Calculated properties

compound  space group  functional  magnetic moment per atom [μ_B/atom]
monoclinic Mn6Fe17O32  C2/m, monoclinic  r2SCAN+U  0.98
orthorhombic Ag13Cu4Te3I15  Pmm2, orthorhombic  r2SCAN+rVV10  0.00